First-principles data

formula	symmetry	method	remark	result
Y3ZnAlIn	I4/mmm	r2SCAN+SOC	-	cell volume V 580.5 Å³; number of formula units Z 4
Sc₆PdAg₅	No. 65	r²SCAN	-	cell volume V (24 atoms) 469.4 Å³; volume per atom 19.56 Å³
HfPdAgAl	F-43m	rMS-RPBEl	-	cell volume V 270.1 Å³; number of formula units Z 4
Heusler LiRhGa₂	-	PET-MAD-S 1.6 (machine-learned potential)	-	cell volume V 218.2 Å³; number of atoms in the cell 16
V₄Te₇Se	No. 156	rVV10	-	cell volume V 310.0 Å³; number of formula units Z 1
L12 NbZn₃	-	PET-OMat-S (machine-learned potential)	-	cell volume V 61.26 Å³; number of atoms in the cell 4; volume per atom 15.31 Å³
CdInAlO₄	No. 74	GGA-PBE	-	cell volume V (Z = 4) 352.0 Å³
tetragonal CeC2	I4/mmm	r2SCANh	-	cell volume V 97.20 Å³; number of atoms in the cell 6
NaAlSnTeSe₃	No. 1	optB86b-vdW	-	cell volume V (7 atoms) 214.6 Å³
Li₂PdH₂	No. 69	GGA-PBE	doubtful: it relaxed to a cell whose proportions differ from the given one's by over 8%	cell volume V 199.2 Å³; number of atoms in the cell 20; volume per atom 9.958 Å³
Ba₂Bi₂O₂Te₃	No. 12	r2SCAN+rVV10	-	cell volume V 539.5 Å³; number of formula units Z 2; volume per atom 29.97 Å³
Sr₂ZrGeS₅	No. 36	r²SCAN	-	cell volume V (Z = 4) 886.3 Å³; volume per atom 24.62 Å³
KNiPuBr₆	No. 163	r2SCAN+U	-	cell volume V (Z = 2) 621.4 Å³
In₂AlGaP₃As	No. 38	GGA-PBEsol	-	cell volume V (16 atoms) 373.3 Å³; volume per atom 23.33 Å³
NbW₃S₈	No. 8	rev-vdW-DF2	-	cell volume V 432.9 Å³; number of atoms in the cell 24
Ba₇CaPt₈Te₈O₄₈	No. 149	r2SCANh	-	cell volume V 1087 Å³; number of formula units Z 1; volume per atom 15.10 Å³
AlInGa₂P₃As	No. 8	r²SCAN	-	cell volume V 354.9 Å³; number of atoms in the cell 16
HgZnS₂	No. 160	Stillinger-Weber (force field)	-	cell volume V (hexagonal axes) 267.8 Å³; number of atoms in the cell 12; volume per atom 22.32 Å³
cubic BaFeO₃	-	r2SCAN+U	-	cell volume V (Z = 1) 62.15 Å³
Pb₂SnS₃	No. 59	PET-OMAD-S (machine-learned potential)	-	cell volume V (12 atoms) 301.5 Å³
CsCoCl3	P63/mmc	r2SCAN+rVV10	-	cell volume V 261.9 Å³; number of formula units Z 2
ErCd₃	No. 63	r²SCAN	-	cell volume V 364.6 Å³; number of formula units Z 4; volume per atom 22.79 Å³
ZrSnS4	P2/m	DFT-LDA	-	cell volume V 127.4 Å³; number of formula units Z 1
Ba₃MgTe₄	No. 62	r²SCAN	-	cell volume V (32 atoms) 1323 Å³